Computed values

formula, symmetry, functional, result
BaPd2S4, P21/m, r2SCAN meta-GGA, unit cell volume (Z = 2) 327.5 Å³; volume per atom 23.39 Å³
GeSn3Te3Se, Amm2, PET-OMAD-S (machine-learned potential), volume of the conventional unit cell 463.0 Å³; number of atoms in the cell 16